{"formula": "MgNbFeCo", "sg": "P4/nmm, #129", "case": "1 + 1 superlattice", "xc": "PBEsol+DMFT", "largest lasting moment of a d shell in the paramagnet [μB]": 0.161, "largest instantaneous moment of a d shell [μB]": 1.742, "mass enhancement of the quasiparticles": 1.425}
{"formula": "CrB3", "sg": "R-3m, #166", "xc": "PBEsol+DMFT", "largest lasting moment of a d shell in the paramagnet [μB]": 0.057, "largest instantaneous moment of a d shell [μB]": 1.847, "mass enhancement of the quasiparticles": 1.162}
{"formula": "Zr8V", "sg": "I4/mmm, #139", "case": "-3% biaxial strain in the (001) plane", "xc": "PBEsol+DMFT", "largest lasting moment of a d shell in the paramagnet [μB]": 1.646, "largest instantaneous moment of a d shell [μB]": 2.420, "mass enhancement of the quasiparticles": 1.442}
{"formula": "Cu2PbS2Te", "sg": "Imm2, #44", "case": "at 0.5 GPa", "xc": "PBEsol+DMFT", "largest lasting moment of a d shell in the paramagnet [μB]": 0.020, "largest instantaneous moment of a d shell [μB]": 0.439, "mass enhancement of the quasiparticles": 1.009}
{"formula": "CrP", "case": "(100) film, about 9 Å thick, with V for the outermost Cr", "xc": "PBEsol+DMFT", "largest lasting moment of a d shell in the paramagnet [μB]": 1.786, "largest instantaneous moment of a d shell [μB]": 2.492}
{"formula": "Pt4NiCu3", "sg": "P4/mmm, #123", "case": "-1.5% uniaxial strain along [100]", "xc": "PBEsol+DMFT", "largest lasting moment of a d shell in the paramagnet [μB]": 0.418, "largest instantaneous moment of a d shell [μB]": 1.078, "mass enhancement of the quasiparticles": 1.321}
{"formula": "rutile vanadium(IV) oxide", "case": "+3% shear strain between [001] and [100]", "xc": "PBEsol+DMFT", "largest lasting moment of a d shell in the paramagnet [μB]": 0.659, "largest instantaneous moment of a d shell [μB]": 1.573, "mass enhancement of the quasiparticles": 2.037}
{"formula": "RhSn2", "sg": "I4/mcm, #140", "case": "+2% biaxial strain in the (001) plane, other dimensions held", "xc": "PBEsol+DMFT", "largest lasting moment of a d shell in the paramagnet [μB]": 0.042, "largest instantaneous moment of a d shell [μB]": 1.167, "mass enhancement of the quasiparticles": 1.068}
{"formula": "AlB2-type titanium diboride", "sg": "P6/mmm, #191", "xc": "PBEsol+DMFT", "largest lasting moment of a d shell in the paramagnet [μB]": 0.077, "largest instantaneous moment of a d shell [μB]": 1.552, "mass enhancement of the quasiparticles": 1.085}
{"formula": "Ir3NiAu", "sg": "P2/c, #13", "case": "2 + 2 superlattice", "xc": "PBEsol+DMFT", "largest lasting moment of a d shell in the paramagnet [μB]": 0.276, "largest instantaneous moment of a d shell [μB]": 1.039, "mass enhancement of the quasiparticles": 1.288}
{"formula": "Cu2Co2PtNi", "sg": "P4/mmm, #123", "case": "+1% biaxial strain in the (001) plane", "xc": "PBEsol+DMFT", "largest lasting moment of a d shell in the paramagnet [μB]": 1.523, "largest instantaneous moment of a d shell [μB]": 1.839, "mass enhancement of the quasiparticles": 5.242}
{"formula": "Ba2SrRuO6", "sg": "I4/m", "xc": "PBEsol+DMFT", "remark": "not the ground state", "largest lasting moment of a d shell in the paramagnet [μB]": 1.422, "largest instantaneous moment of a d shell [μB]": 2.088, "mass enhancement of the quasiparticles": 2.261}
{"formula": "TiCo2AsP", "sg": "P3m1, #156", "case": "1 + 1 superlattice", "xc": "PBEsol+DMFT", "largest lasting moment of a d shell in the paramagnet [μB]": 0.160, "largest instantaneous moment of a d shell [μB]": 1.611, "mass enhancement of the quasiparticles": 1.300}
{"formula": "TiCu3", "sg": "Pm-3m, #221", "xc": "PBEsol+DMFT", "largest lasting moment of a d shell in the paramagnet [μB]": 0.802, "largest instantaneous moment of a d shell [μB]": 1.794, "mass enhancement of the quasiparticles": 1.456}
{"formula": "MnFe3Co3", "sg": "Fmm2, #42", "xc": "PBEsol+DMFT", "largest lasting moment of a d shell in the paramagnet [μB]": 2.866, "largest instantaneous moment of a d shell [μB]": 3.236}
{"formula": "TaCo2Al", "sg": "Fm-3m", "xc": "PBEsol+DMFT", "largest lasting moment of a d shell in the paramagnet [μB]": 0.477, "largest instantaneous moment of a d shell [μB]": 1.449, "mass enhancement of the quasiparticles": 1.840}